DFT results

| Formula | Space group | Theory | Total spin moment per formula unit [μB] |
|---|---|---|---|
| SrHf(BO3)2 | #148 | r²SCAN | 0.00 |
| Mn2Al3 | #139 | r²SCAN | 0.00 |
| VF3 | #62 | r²SCAN | 2.0 |
| Co2Be11 | #217 | r²SCAN | 0.00 |